Calculated properties

| Crystal | Symmetry | System | Method | Remark | Result |
|---|---|---|---|---|---|
| Ba₄TiSb₄ | P4₂/nmc, No. 137 | v_Ti defect, at the allowed chemical potentials that minimize its formation energy | r²SCAN+rVV10 with HSE06 band edges | further charges may be stable | energy of formation for net charge +2 with the electron chemical potential at the VBM 1.05 eV; energy of formation for net charge +1 with the electron chemical potential at the VBM 1.41 eV; energy of formation for net charge 0 with the electron chemical potential at the VBM 1.47 eV; energy of formation for net charge -1 with the electron chemical potential at the VBM 2.23 eV; energy of formation for net charge -2 with the electron chemical potential at the VBM 2.79 eV; energy of formation for net charge -3 with the electron chemical potential at the VBM 3.73 eV |
| HfTa₂N | Cmc2₁, No. 36 | - | DFT (r2SCAN) | - | D_calc 14.92 g/cc; ⟨dNN⟩ 2.178 Å; lattice parameter along the a axis 3.017 Å; unit-cell edge length b 16.43 Å; c-axis length 4.978 Å; mean distance between the Ta site and its first-shell neighbors 2.187 Å |
| Fe₃Si (triiron silicide) | Fm3̄m, No. 225 | under uniaxial strain of -2.4% in the [001] direction | PET-OMat-S (machine-learned potential) | - | E_strained − E_unstrained 3.322 meV/atom; uniaxial stress (tension positive) -4.101 GPa |
| alpha-quartz SiO2 | P3221 | N on O's site next to N on O's site | hybrid DFT (HSE06) | the host may rearrange around N_O–N_O(+3); N_O–N_O(+3) may not be converged | Eb for N_O• + N_O• + h⁺ -> (N_O–N_O)••• (positive = bound) 2.45 eV |